First-principles data

r2SCAN+rVV10 run on Cs1 S2 Tb1 in R-3m, no. 166 finished: E_form = -2.17 eV/atom
r2SCAN+D3(BJ)-ATM run on Mg3Sc4Rh in P4/mmm, (110) surface, 6.9 Å film (remark: doubtful: the cells may be in different spin or electronic states, so their differences needn't come from the stated change) finished: net magnetic moment μ = 0.04 μ_B/atom
DFT (r2SCAN) run on Mn1 Zr8 in I4/mmm, no. 139 finished: zirconium 4d density of states at the Fermi energy per eV per zirconium atom = 1.15, manganese 3d density of states at the Fermi energy per eV per manganese atom = 0.37
r2SCAN with HSE06 band edges run on Ag1 P1 S1 in Pnma, no. 62, sulfur-site arsenic, under the most favorable growth conditions for the defect finished: formation energy E_f of the defect with charge +1 for a Fermi level at the top of the valence band = 0.69 eV, formation energy E_f of the defect with charge 0 for a Fermi level at the top of the valence band = 0.80 eV, formation energy E_f of the defect with charge -1 for a Fermi level at the top of the valence band = 1.54 eV
rev-vdW-DF2 run on Pd1 S3 Si1 in C2/m, no. 12 (remark: doubtful: it includes the strain energy of another functional's geometry) finished: E_form = -0.62 eV/atom
DFT (r2SCAN) run on Cr1 Cs2 O4 in Pnma, no. 62 finished: pressure coefficient of the highest-frequency mode = 7.5 cm-1/GPa, −∂ln ν/∂ln V for the topmost phonon mode = 0.20, minimum mode Grüneisen parameter for frequencies at or above 50 cm-1 = 0.02, B = 25 GPa
r2SCAN+rVV10 run on Ta2O5-HfO2 glass (27.6 mol% HfO2, balance Ta2O5) (remark: a learned potential made the glass) finished: density ρ = 7.83 g/cm^3
DFT (r2SCAN) run on Co2 In1 Sc6 in Immm, no. 71, (110) slab finished: work function = 3.61 eV